Calculated properties

According to DFT (r2SCAN), ScGaS2 in P63/mmc has an electron effective mass of 0.93 m_0.
According to hybrid DFT (HSE06), SrCdW2O8 in I-4, No. 82 has an electron effective mass of 0.90 m_0.
According to r2SCAN+rVV10, CaGe2Br6 in C2/m has an electron effective mass of 0.55 m_0.
At the mBJ level, C10H5Cl2NO2 in P-1, No. 2 (at p = 2 GPa) (remark: doubtful) shows an electron effective mass of 7.37 m_0.
According to AM05, Ba2CdPBi in Cmc2_1, No. 36 has an electron effective mass of 0.10 m_0.
According to DFT (r2SCAN), SnO2 in P6_3/mmc, No. 194 has an electron effective mass of 0.28 m_0. Experimentally, SnO2 (P42/mnm) has an electron mass of 0.3 m_e (density-of-states).
According to DFT (r2SCAN), BaSi7N10 in Pc has an electron effective mass of 0.77 m_0.
At the r2SCAN+D3(BJ)-ATM level, Mg3HfZr2Ir3Al3 in Imm2, No. 44 (remark: doubtful) shows an electron effective mass of 1.27 m_0.